{"compound": "triclinic C16H16Cl2N2O3", "space_group": "P-1", "method": "r²SCAN+rVV10", "convex hull distance ΔE_hull [meV per atom]": 301, "cohesive energy Ec [eV per atom]": 4.83, "mass per unit volume [g/cm³]": 1.53}
{"compound": "monoclinic SnBa3P3", "space_group": "P2_1/c", "method": "r²SCAN+rVV10", "formation energy per atom [eV per atom]": -1.1}